First-principles data

With GGA-PBEsol, we obtain for Fe4Zn5 [I4/mmm] a bulk resistivity at room temperature of 11.0 μΩ cm. With r²SCAN, we obtain for Al1 Ga3 Ti4 [Pmmm] a bulk resistivity at room temperature of 16.0 μΩ cm. With GGA-PBEsol, we obtain for Hf3 Zr1 [P-6m2] a bulk resistivity at room temperature of 39.4 μΩ cm. With r²SCAN, we obtain for Nb7Ru [I4/mmm] a bulk resistivity at room temperature of 12.0 μΩ cm.